First-principles data

| crystal | space group | system | theory | remark | result |
|---|---|---|---|---|---|
| PdSO<sub>4</sub> | C2/c, no. 15 | interstitial Cu | r²SCAN with HSE06 band edges | further charges may be stable | free-to-bound emission linewidth at 300 K (hole capture in charge state 0) 0.55 eV |
| Hf<sub>2</sub>TiN<sub>3</sub> | P-3m1, no. 164 | (01-13) face | r²SCAN | - | surface energy per unit area 1.86 J/m² |
| CaNi<sub>2</sub>O<sub>4</sub> | P2/c, no. 13 | - | r²SCAN+U | - | net magnetization 0.14 Bohr magnetons per atom |
| Fe8Ni2Ge | C2/m | - | r²SCAN + spin-orbit coupling | - | Ni orbital moment for magnetization along the b axis 0.059 Bohr magnetons |
| Ca<sub>2</sub>Ni<sub>3</sub>PtAs<sub>4</sub> | P-4m2, no. 115 | - | r²SCAN | - | width of the hyperbolic frequency range 0.00 eV; mean ε2 over 800–2500 nm (interband only, no Drude term) 38 |
| Ga<sub>7</sub>Te<sub>8</sub>Cl<sub>5</sub> | P1, no. 1 | - | r²SCAN+rVV10 | - | bulk elastic modulus 15 GPa |
| V(100)/monolayer WSe<sub>2</sub> junction | - | - | r²SCAN+rVV10 | the sheet didn't stay whole | work of separation without relaxation 1.95 J/m²; interface distance d 2.33 angstrom; WF of the contact 3.89 eV; change in E<sub>vac</sub> after adding the 2D layer 0.324 eV |
| Ac3P2S | Immm | - | r²SCAN | - | D<sub>calc</sub> 7.06 g/cm³; formation energy with respect to competing phases -6 meV/atom; E<sub>coh</sub> 5.38 eV atom⁻¹; electronic DOS g(E<sub>F</sub>) 0.28 per eV per atom |
| Ba(OH)Br·4H<sub>2</sub>O | P-1, no. 2 | - | r²SCAN+rVV10 | - | E<sub>hull</sub> 4 meV/atom; E<sub>coh</sub> 3.81 eV atom⁻¹; D<sub>calc</sub> 2.86 g/cm³ |
| TiO<sub>2</sub>(101) (anatase structure)–TiN(001) interface | - | - | r²SCAN+rVV10 | - | interface spacing 1.97 angstrom |
| NiPd<sub>2</sub> | C2/m, no. 12 | - | r²SCAN + spin-orbit coupling | - | magnetocrystalline anisotropy K 0.47 MJ/m³; magnetocrystalline anisotropy energy 0.12 meV per magnetic atom; anisotropy field 2.6 T; magnetic hardness parameter √(K/(μ₀M_s²)) 1.69; theoretical (BH)_max 41 kJ/m³; magnetic polarization J (spin only) 0.45 T |
| YBiO3 | R3c | - | r²SCAN+rVV10 | - | net magnetization 0.00 Bohr magnetons per atom |
| interface between W and Si(100) | - | - | r²SCAN | - | interface energy 1.58 J/m² |
| Y<sub>8</sub>PtIn<sub>2</sub> | C2/m, no. 12 | - | r²SCAN | - | Y 4d projected DOS at the Fermi level (states/eV per Y atom) 0.96; Pt 5d projected DOS at the Fermi level (states/eV per Pt atom) 0.22; In 5s projected DOS at the Fermi level (states/eV per In atom) 0.016; In 5p projected DOS at the Fermi level (states/eV per In atom) 0.26 |
| PtCu<sub>4</sub>Zn<sub>5</sub> | P4/mmm, no. 123 | - | r²SCAN | - | elastic modulus c<sub>11</sub> 165 GPa; elastic modulus c<sub>12</sub> 136 GPa; elastic modulus c<sub>13</sub> 139 GPa; elastic modulus c<sub>33</sub> 152 GPa; elastic modulus c<sub>44</sub> 99.1 GPa; elastic modulus c<sub>66</sub> 91.1 GPa |
| KNaLaNbO5 | P4/nmm | N on O's site, site 2c at 0.25 0.25 0.97 | r²SCAN with HSE06 band edges | - | ZPL position for electron capture by a center of charge 0 3.24 eV; Franck–Condon relaxation energy on electron trapping by the 0 charge state 1.11 eV; mean energy of the phonons coupled to electron capture by a center of charge 0 68 meV; lower limit of the Huang-Rhys parameter for electron capture at q = 0 16.4; classical barrier for nonradiative electron capture in the 0 charge state 1.02 eV; vertical emission energy for radiative electron capture by the 0 state 2.13 eV |
| BiSnO<sub>2</sub>F | P2<sub>1</sub>/m, no. 11 | - | r²SCAN | - | E<sub>hull</sub> 152 meV/atom; E<sub>coh</sub> 4.09 eV atom⁻¹; D<sub>calc</sub> 7.38 g/cm³; formation energy per atom including spin-orbit coupling -1.563 eV atom⁻¹ |
| Zr<sub>3</sub>Pd<sub>3</sub>Zn<sub>2</sub> | P6<sub>3</sub>/mcm, no. 193 | - | r²SCAN | - | mean ε2 over 800–2500 nm (interband only, no Drude term) 41 |
| Cu2TeI5Br | P1 | - | PET-OMat-S+D3(BJ) (machine-learned potential) | - | formation energy -0.40 eV atom⁻¹ |
| Y2NbRh3 | R-3m | - | r²SCAN | - | unscreened free-electron (Drude) plasma energy 4.88 eV; lowest principal unscreened plasma frequency 4.74 eV; energy of the lowest plasmon mode 11.09 eV; solar absorptivity of the opaque material 42 %; daylight transmittance of a 10 nm film 21 %; width of the hyperbolic frequency range 0.00 eV |
| Ag<sub>5</sub>TeSe<sub>2</sub> | I4/mmm, no. 139 | - | r²SCAN+rVV10 | - | Ag–Se nearest-neighbor distance 2.58 angstrom; Ag–Te nearest-neighbor distance 3.04 angstrom |
| Ba2IrZnO6 | Fm-3m | (001)-plane biaxial strain: +2% | GGA-PBEsol | not the ground state | net magnetization 0.27 Bohr magnetons per atom |
| Ba2Zn3In | Fmmm | - | r²SCAN | - | Ba 5d projected DOS at the Fermi level (states/eV per Ba atom) 1.08; Zn 3d projected DOS at the Fermi level (states/eV per Zn atom) 0.008; In 5s projected DOS at the Fermi level (states/eV per In atom) 0.039; In 5p projected DOS at the Fermi level (states/eV per In atom) 1.44 |
| La2TiPd3Sn4 | P-4m2 | - | HSE | - | maximum absolute site-projected moment within Ti spheres 1.06 Bohr magnetons |
| EuRu(PO4)2 | C2/m | - | r²SCAN | - | V/N 12.4 Å^3/atom |
| CuPdZr<sub>2</sub>F<sub>11</sub> | C2/m, no. 12 | - | HSE | - | calculated band-gap energy 0.32 eV |
| C<sub>10</sub>H<sub>10</sub>Cl<sub>2</sub>CdN<sub>6</sub>O<sub>2</sub> | P-1, no. 2 | - | LDA | doubtful: it includes the strain energy of another functional's geometry | formation energy -0.39 eV atom⁻¹ |
| Ag2Ge | P-1 | - | GGA-PBEsol | - | unit cell dimension a 4.027 angstrom; lattice parameter b 5.017 angstrom; lattice parameter c 5.810 angstrom; D<sub>calc</sub> 9.376 g/cm³; average nearest-neighbor distance ⟨d<sub>NN</sub>⟩ 2.825 angstrom; Ge–neighbour distance averaged over the 12 closest atoms 2.894 angstrom |
| MgCdSi<sub>2</sub>P<sub>4</sub> | I-4, no. 82 | (001) face, terminated by a half layer of CdSi, with 2 P beneath, from the bulk band edges | r²SCAN | - | valence band maximum below the vacuum level 5.23 eV |
| CoNi<sub>3</sub>Si<sub>4</sub> | P2<sub>1</sub>/m, no. 11 | interstitial Cl | r²SCAN | with the framework broken | binding energy E<sub>b</sub> of one inserted Cl atom -4.56 eV |
| Ba(SCN)Cl | P2<sub>1</sub>/m, no. 11 | holes | HSE06 + spin-orbit coupling | - | thermopower S with 1e+18 carriers/cm³ at 300 K 660 μV K⁻¹; thermopower S with 1e+19 carriers/cm³ at 300 K 462 μV K⁻¹; thermopower S with 1e+20 carriers/cm³ at 300 K 269 μV K⁻¹; thermopower S with 1e+21 carriers/cm³ at 300 K 120 μV K⁻¹ |
| CsCuZn2Cl6 | C2/c | - | r²SCAN+rVV10 | - | electron effective mass 0.50 mₑ |